First-principles data

compound	symmetry	case	functional	onset of strong absorption (10 per μm) [eV]	reflectance at 589 nm [%]	refractive index at 589 nm	extinction coefficient at 589 nm	refractive index at 193 nm	extinction coefficient at 193 nm
cubic Pb3CdS4	P-43m	-	r2SCAN	2.313	26.48	3.090	0.291	1.222	1.792
monoclinic InAl4As2Sb3	Cm	-	HSE06	2.531	32.60	3.654	0.165	1.092	2.542
rhombohedral BaHfS3	R-3	-	PBEsol	2.644	26.51	3.123	0.000	2.159	1.945
orthorhombic Ga2GeO5	Pnnm	-	HSE06	5.737	7.328	1.742	0.000	2.020	0.232
Ca2AuO2I	R-3m	-	PBEsol	3.113	18.04	2.476	0.000	2.315	1.431
Mg4SSe2Te	Fmm2	-	HSE06	4.612	13.75	2.179	0.000	2.481	1.819
monoclinic Ga2Al3P5	Cm	+1.5% [100] uniaxial strain	r²SCAN0	4.617	21.86	2.756	0.000	3.306	3.523